{"formula": "Zn10Cu2Hf", "sg": "Fmmm", "xc": "DFT-r2SCAN", "average atomic basin volume of hafnium from Bader analysis [Å3]": 16.1, "average atomic basin volume of copper from Bader analysis [Å3]": 12.8, "average atomic basin volume of zinc from Bader analysis [Å3]": 14.1}
{"formula": "VTiInBr6", "sg": "C2", "xc": "r2SCAN+U+rVV10", "average atomic basin volume of indium from Bader analysis [Å3]": 30.4, "average atomic basin volume of titanium from Bader analysis [Å3]": 10.5, "average atomic basin volume of vanadium from Bader analysis [Å3]": 12.2, "average atomic basin volume of bromine from Bader analysis [Å3]": 36.7}
{"formula": "LaCa5", "sg": "P-62m", "xc": "DFT-r2SCAN", "average atomic basin volume of calcium from Bader analysis [Å3]": 29.9, "average atomic basin volume of lanthanum from Bader analysis [Å3]": 103.0}
{"formula": "strontium zirconate", "sg": "P4mm", "xc": "DFT-r2SCAN", "average atomic basin volume of strontium from Bader analysis [Å3]": 17.6, "average atomic basin volume of zirconium from Bader analysis [Å3]": 9.7, "average atomic basin volume of oxygen from Bader analysis [Å3]": 14.8}
{"formula": "NpErBa2S6", "sg": "P21/c", "xc": "r2SCAN+rVV10", "average atomic basin volume of barium from Bader analysis [Å3]": 27.1, "average atomic basin volume of erbium from Bader analysis [Å3]": 14.5, "average atomic basin volume of neptunium from Bader analysis [Å3]": 17.7, "average atomic basin volume of sulfur from Bader analysis [Å3]": 30.3}
{"formula": "PtHoF7", "sg": "P21/c", "xc": "DFT-r2SCAN", "average atomic basin volume of holmium from Bader analysis [Å3]": 12.2, "average atomic basin volume of platinum from Bader analysis [Å3]": 12.1, "average atomic basin volume of fluorine from Bader analysis [Å3]": 13.7}
{"formula": "ZnIrGe", "sg": "P4/nmm", "xc": "DFT-r2SCAN", "average atomic basin volume of iridium from Bader analysis [Å3]": 18.4, "average atomic basin volume of zinc from Bader analysis [Å3]": 13.0, "average atomic basin volume of germanium from Bader analysis [Å3]": 16.2}
{"formula": "C16H20CaO12P2", "sg": "P-1", "xc": "r2SCAN+rVV10", "average atomic basin volume of calcium from Bader analysis [Å3]": 11.9, "average atomic basin volume of hydrogen from Bader analysis [Å3]": 4.5, "average atomic basin volume of carbon from Bader analysis [Å3]": 10.0, "average atomic basin volume of phosphorus from Bader analysis [Å3]": 3.5, "average atomic basin volume of oxygen from Bader analysis [Å3]": 17.3}
{"formula": "RhZrMg", "sg": "Pnma", "xc": "DFT-r2SCAN", "average atomic basin volume of magnesium from Bader analysis [Å3]": 6.3, "average atomic basin volume of zirconium from Bader analysis [Å3]": 15.9, "average atomic basin volume of rhodium from Bader analysis [Å3]": 32.3}
{"formula": "Sc6CuSn2", "sg": "P-62m", "xc": "DFT-r2SCAN", "average atomic basin volume of scandium from Bader analysis [Å3]": 14.5, "average atomic basin volume of copper from Bader analysis [Å3]": 34.4, "average atomic basin volume of tin from Bader analysis [Å3]": 40.4}
{"formula": "MoLaO5", "sg": "P21/c", "xc": "DFT-r2SCAN", "average atomic basin volume of lanthanum from Bader analysis [Å3]": 18.8, "average atomic basin volume of molybdenum from Bader analysis [Å3]": 10.5, "average atomic basin volume of oxygen from Bader analysis [Å3]": 16.4}
{"formula": "Ca3Cr3P4O16", "sg": "P-1", "xc": "r2SCAN+U", "average atomic basin volume of calcium from Bader analysis [Å3]": 12.3, "average atomic basin volume of chromium from Bader analysis [Å3]": 11.7, "average atomic basin volume of phosphorus from Bader analysis [Å3]": 2.8, "average atomic basin volume of oxygen from Bader analysis [Å3]": 15.4}
{"formula": "Au2Pd9Sb", "sg": "P4/mmm", "xc": "DFT-r2SCAN", "average atomic basin volume of palladium from Bader analysis [Å3]": 15.3, "average atomic basin volume of gold from Bader analysis [Å3]": 17.4, "average atomic basin volume of antimony from Bader analysis [Å3]": 16.4}
{"formula": "Al9Ni2Mg", "sg": "I41/amd", "xc": "DFT-r2SCAN", "average atomic basin volume of magnesium from Bader analysis [Å3]": 8.0, "average atomic basin volume of nickel from Bader analysis [Å3]": 25.4, "average atomic basin volume of aluminum from Bader analysis [Å3]": 14.3}
{"formula": "GaIn5Mg6", "sg": "C2/m", "xc": "DFT-r2SCAN", "average atomic basin volume of magnesium from Bader analysis [Å3]": 8.4, "average atomic basin volume of indium from Bader analysis [Å3]": 37.5, "average atomic basin volume of gallium from Bader analysis [Å3]": 34.0}
{"formula": "Y2IrAu", "sg": "P4/mmm", "xc": "DFT-r2SCAN", "average atomic basin volume of yttrium from Bader analysis [Å3]": 14.6, "average atomic basin volume of iridium from Bader analysis [Å3]": 28.1, "average atomic basin volume of gold from Bader analysis [Å3]": 28.7}